Computed values

At the SCAN level, CoNiAl2 (space group Fm-3m) (remark: doubtful) shows an average vF of 8.656 10⁵ m/s. At the WC level, ordered Ti0.25Zr0.75 (space group Pmm2) (remark: doubtful) shows an average vF of 2.482 10⁵ m/s. At the rev-vdW-DF2 level, RhPt2Zn (space group Cmmm) (-4.5% (001) biaxial strain) shows an average vF of 4.508 10⁵ m/s, an E_strain of 76.38 meV atom⁻¹ and a ⟨σ∥⟩ (tension positive) of -17.37 GPa. At the optB88-vdW level, Nb2MoZn (space group P4/mmm) (remark: doubtful) shows an average vF of 3.934 10⁵ m/s.